DFT results

Calculations on Nb2Mn3Fe in C2 with r2SCAN meta-GGA yield a (ρλ)_max (worst transport axis) of 30.2 ×10⁻¹⁶ Ω m².
Calculations on La₃MgCo₈ in R3m with r2SCAN meta-GGA yield a (ρλ)_max (worst transport axis) of 55.6 ×10⁻¹⁶ Ω m² and a spin polarization P of the electric current of 15 %.
Calculations on Y₃CoRu₂ in P4/mmm with r2SCAN meta-GGA yield a (ρλ)_max (worst transport axis) of 53.5 ×10⁻¹⁶ Ω m².
With r2SCAN meta-GGA, we obtain for Sc₃Zn₇Ga₂ in R3̄m a (ρλ)_max (worst transport axis) of 16.3 ×10⁻¹⁶ Ω m².
With r2SCAN meta-GGA, we obtain for Hf2Fe2Al in Cmmm a (ρλ)_max (worst transport axis) of 29.1 ×10⁻¹⁶ Ω m² and a spin polarization P of the electric current of 36 %.
With r2SCAN meta-GGA, we obtain for SrPtGe₂Si in I4mm a (ρλ)_max (worst transport axis) of 18.1 ×10⁻¹⁶ Ω m².
Calculations on CeU₄CN₄ in R3̄m with r2SCAN meta-GGA yield a (ρλ)_max (worst transport axis) of 22.1 ×10⁻¹⁶ Ω m².
Calculations on Zr6TiAs2 in P-62m with r2SCAN meta-GGA yield a (ρλ)_max (worst transport axis) of 59.5 ×10⁻¹⁶ Ω m².
Calculations on Fe₃Ni₆Ge in P2₁/m with r2SCAN meta-GGA yield a (ρλ)_max (worst transport axis) of 20.2 ×10⁻¹⁶ Ω m² and a spin polarization P of the electric current of 76 %.
Calculations on TiPdAu₄ in P2₁/m with r2SCAN meta-GGA yield a (ρλ)_max (worst transport axis) of 31.8 ×10⁻¹⁶ Ω m².
Calculations on La₂MnNiGe₄ in Amm2 with r2SCAN meta-GGA yield a (ρλ)_max (worst transport axis) of 44.4 ×10⁻¹⁶ Ω m².
With r2SCAN meta-GGA, we obtain for Pd3Ga2Al8 in Cmmm a (ρλ)_max (worst transport axis) of 29.6 ×10⁻¹⁶ Ω m².
With r2SCAN meta-GGA, we obtain for PdAg₂Au₃ in Fddd a (ρλ)_max (worst transport axis) of 13.2 ×10⁻¹⁶ Ω m².
With r2SCAN meta-GGA, we obtain for In2Ga5 in C2/m a (ρλ)_max (worst transport axis) of 13.6 ×10⁻¹⁶ Ω m².
With r2SCAN meta-GGA, we obtain for ZrCrZn₁₁ in C2/m a (ρλ)_max (worst transport axis) of 33.7 ×10⁻¹⁶ Ω m².
With r2SCAN meta-GGA, we obtain for Hf2GaN in P63/mmc a (ρλ)_max (worst transport axis) of 19.1 ×10⁻¹⁶ Ω m².
Calculations on MgPd₇Te₂ in I4/mmm with r2SCAN meta-GGA yield a (ρλ)_max (worst transport axis) of 21.9 ×10⁻¹⁶ Ω m².
With r2SCAN meta-GGA, we obtain for ThRuAsN in P4/nmm a (ρλ)_max (worst transport axis) of 318 ×10⁻¹⁶ Ω m².
Calculations on Ag₂MgAlTe₄ in I4̄ with r²SCAN+rVV10 yield a (ρλ)_max (worst transport axis) of 34.3 ×10⁻¹⁶ Ω m².
Calculations on Ni₂AuTe₃ in P3̄m1 with r2SCAN meta-GGA yield a (ρλ)_max (worst transport axis) of 32.4 ×10⁻¹⁶ Ω m².
With r2SCAN meta-GGA, we obtain for V₄NiAuC₂ in P6̄m2 a (ρλ)_max (worst transport axis) of 18.1 ×10⁻¹⁶ Ω m² and a spin polarization P of the electric current of 4 %.
Calculations on LiEuBr₄ in I4₁/a with r²SCAN+rVV10 yield a (ρλ)_max (worst transport axis) of 180 ×10⁻¹⁶ Ω m² and a spin polarization P of the electric current of 99 %.
Calculations on ScV5Ru6 in Cmmm with r2SCAN meta-GGA yield a (ρλ)_max (worst transport axis) of 16.8 ×10⁻¹⁶ Ω m² and a spin polarization P of the electric current of -24 %.
Calculations on Mn₂TaSe₆ in C2/m with r²SCAN+rVV10 yield a (ρλ)_max (worst transport axis) of 118 ×10⁻¹⁶ Ω m² and a spin polarization P of the electric current of 39 %.
With r2SCAN meta-GGA, we obtain for La₃ZnSn in C2/m a (ρλ)_max (worst transport axis) of 42.6 ×10⁻¹⁶ Ω m².
With r2SCAN meta-GGA, we obtain for Pt6Zn8Ga in R-3 a (ρλ)_max (worst transport axis) of 12.8 ×10⁻¹⁶ Ω m².
Calculations on Ba₂Cu₄InGe₃ in P4̄m2 with r2SCAN meta-GGA yield a (ρλ)_max (worst transport axis) of 23.8 ×10⁻¹⁶ Ω m².
Calculations on Eu₂Mn₅Al₁₂ in R3̄m with r2SCAN meta-GGA yield a (ρλ)_max (worst transport axis) of 35.7 ×10⁻¹⁶ Ω m² and a spin polarization P of the electric current of 19 %.
With r2SCAN meta-GGA, we obtain for MgNiGe in Pnma a (ρλ)_max (worst transport axis) of 22.6 ×10⁻¹⁶ Ω m².
Calculations on Mn17Si2C4 in P21/m with r2SCAN meta-GGA yield a (ρλ)_max (worst transport axis) of 86.2 ×10⁻¹⁶ Ω m².
Calculations on YV2Fe5Co5 in Imm2 with r2SCAN meta-GGA yield a (ρλ)_max (worst transport axis) of 21.6 ×10⁻¹⁶ Ω m² and a spin polarization P of the electric current of 60 %.
With r²SCAN+rVV10, we obtain for Na3Cr2ZrTe6 in C2/m a (ρλ)_max (worst transport axis) of 132 ×10⁻¹⁶ Ω m² and a spin polarization P of the electric current of 100 %.